Simulation summary

Y$_2$HgAl (P4/mmm, #123) | GGA-PBEsol | cell volume 94.93 Å³ | number of formula units Z 1
NdIrSb (P6$_3$mc, #186) | r2SCAN meta-GGA | cell volume 544.3 Å³ | number of atoms in the cell 24 | volume per atom 22.68 Å³
In3AlO6 (R3) | MACE-MPA-0+D3(BJ) (machine-learned potential) | cell volume (hexagonal axes, 30 atoms) 350.5 Å³
AcSbAs (Cmce, #64) | r2SCAN+rVV10 | cell volume 717.4 Å³ | number of formula units Z 8
CaLaGa$_4$ (Imm2, #44) | HISS | cell volume 266.1 Å³ | number of formula units Z 2
Cd$_3$Zn$_3$STe$_5$ (P3m1, #156) | r2SCAN meta-GGA | cell volume 361.9 Å³ | number of formula units Z 1 | volume per atom 30.16 Å³
ordered IrGe$_{0.5}$Si$_{0.5}$ (P2$_1$/c, #14) | GGA-PBEsol | cell volume (16 atoms) 236.0 Å³
RbBeAs (P$\bar{6}$m2, #187) | SCAN | cell volume 72.91 Å³ | number of atoms in the cell 3
Ag$_3$AsS$_3$Te (R3m, #160) | MACE-MPA-0 (machine-learned potential) | cell volume (hexagonal axes, Z = 3) 810.5 Å³
PdInF$_5$ (C2, #5) | r2SCAN meta-GGA | cell volume (Z = 20) 1989 Å³ | volume per atom 14.21 Å³
Ir2MnGa (Fm-3m) | r2SCAN meta-GGA | cell volume 221.8 Å³ | number of formula units Z 4 | volume per atom 13.86 Å³
MgZn4Te5 (I-4) | MACE-MPA-0 (machine-learned potential) | cell volume (20 atoms) 615.6 Å³
Sr$_2$Cd$_3$O$_5$ (Immm, #71) | PET-OMat-S (machine-learned potential) | cell volume 318.1 Å³ | number of formula units Z 2
MgCo6Ge6 (P6/mmm) | GGA-PBEsol | cell volume (Z = 1) 164.6 Å³ | volume per atom 12.66 Å³
Sr$_3$Ca$_2$Ti$_2$O$_7$(O$_2$)$_2$ (C2/m, #12) | r2SCAN meta-GGA | cell volume 476.3 Å³ | number of formula units Z 2 | volume per atom 13.23 Å³
defect chalcopyrite zinc indium selenide | r2SCAN meta-GGA | cell volume 384.4 Å³ | number of atoms in the cell 14